Computed values

With r²SCAN+rVV10, we obtain for PbInSeBr [R3m] a crystallographic density D_x of 6.31 g/cm³, a signed distance to the hull of all other phases (positive above) of 68 meV atom⁻¹ and a cohesive energy (E_coh) of 3.14 eV/atom. With r²SCAN+rVV10, we obtain for ThB [Fm-3m] a net magnetic moment μ of 0.00 μB/atom.